{"formula": "Al0.8125Ga0.1875P/In0.0625Al0.75Ga0.1875As on GaAs(110)", "xc": "HSE06 + spin-orbit coupling", "electron barrier from the first layer into the second [eV]": 0.287, "hole barrier from the first layer into the second [eV]": -0.424, "theoretical first layer's gap [eV]": 2.016, "theoretical second layer's gap [eV]": 1.879}
{"formula": "In0.9375Ga0.0625As/Al0.375Ga0.625Sb, coherently strained to (001)-oriented InAs", "xc": "HSE06 + spin-orbit coupling", "electron barrier from the first layer into the second [eV]": 1.228, "hole barrier from the first layer into the second [eV]": -0.441, "theoretical first layer's gap [eV]": 0.277, "theoretical second layer's gap [eV]": 1.064}